Simulation summary

amorphous Ta2O5, C on O's site, mean over sites | HSE06 hybrid DFT (remark: this method missed its lab check; a learned potential made the glass) | vertical transition level (+1 → +2) relative to the valence band maximum 1.98 eV | vertical transition level (+1 → +2), depth below the conduction band minimum 2.91 eV | vertical transition level (+1 → 0) relative to the valence band maximum 4.48 eV | vertical transition level (+1 → 0), depth below the conduction band minimum 0.40 eV | vertical transition level (0 → +1) relative to the valence band maximum 2.11 eV | vertical transition level (0 → +1), depth below the conduction band minimum 2.77 eV
a-O0.6Y0.4, H_i defect, mean over sites | HSE06 hybrid DFT (remark: this method missed its lab check; a learned potential made the glass) | vertical transition level (0 → +1) relative to the valence band maximum 3.26 eV | vertical transition level (0 → +1), depth below the conduction band minimum 1.88 eV | vertical transition level (-1 → 0) relative to the valence band maximum 0.09 eV | vertical transition level (-1 → 0), depth below the conduction band minimum 5.05 eV
a-O0.6Ga0.4, S_Ga defect, mean over sites | HSE06 hybrid DFT (remark: this method missed its lab check; a learned potential made the glass; often inside a band) | vertical transition level (+2 → +3) relative to the valence band maximum -0.29 eV | vertical transition level (+2 → +3), depth below the conduction band minimum 4.04 eV
amorphous La2Si2O7, Gd on La's site, mean over sites | HSE06 hybrid DFT (remark: this method missed its lab check; a learned potential made the glass; only 2 of 6 sites gave a value) | vertical transition level (-1 → 0) relative to the valence band maximum 3.99 eV | vertical transition level (-1 → 0), depth below the conduction band minimum 1.97 eV